First-principles data

Q: What does r2SCAN give for Fe5Ni7 [Cmmm]?
A: The enthalpy of formation is -0.04 eV/atom.

Q: What does r2SCAN give for Pd8Au2Te [C2/m]?
A: The enthalpy of formation is -0.15 eV/atom.

Q: What does r2SCAN+rVV10 give for Cs2Li3GaSe4 [Ibam]?
A: The enthalpy of formation is -1.39 eV/atom.

Q: What does r2SCAN give for ScPd9Al2 [P4/mmm]?
A: The enthalpy of formation is -0.69 eV/atom.